First-principles data

formula	functional	electronic permittivity	observed
cubic NaClO3	B3LYP	2.22	electronic permittivity = 2.26 (square of refractive index, labelled sodium D line)